We ran r2SCAN on the (110) surface plane of type-I clathrate silicon (outermost layer half a plane of Si, subsurface Si and 2 Si) and found that its vacuum work function is 4.9 eV. Experimentally, Si (Fd-3m) has a work function of 4.7 eV (single crystal, (110) face, clean reconstructed surface).
When the (231) surface plane of tetragonal intermetallic MnIr<sub>4</sub> in I4/m is calculated with PBEsol, the vacuum work function is 5.0 eV.